Computed values

* Au (Fm-3m): PBEsol direction-averaged CLTE at 300 K 14.63 ×10⁻⁶ K⁻¹, heat-capacity-weighted average of the mode Grüneisen parameters at 300 K 3.174, C_p(300 K) 25.73 J/(mol K), entropy at 298.15 K 48.04 J/(mol K); vs lab value: linear thermal expansion coefficient 14.2 10⁻⁶/K (at STP), Grüneisen parameter 3.17 (fcc), heat capacity 25.6 J/(mol K) (fcc), standard entropy 11.32 cal/(mol K) (298.16 K, calorimetry)
* TiAl2B6 (R-3m, No. 166): PBEsol direction-averaged CLTE at 300 K 8.108 ×10⁻⁶ K⁻¹, heat-capacity-weighted average of the mode Grüneisen parameters at 300 K 1.631, C_p(300 K) 142.74 J/(mol K), entropy at 298.15 K 103.23 J/(mol K)